Simulation summary

## MnCo2Ni5 (space group Fmm2)
r²SCAN results
computed band gap: 0.0 eV

## Mg3CuZn2 (space group Cmcm)
r²SCAN results
quadrupole coupling size (Zn): 12.0 MHz
highest NQR line (Zn): 3.59 MHz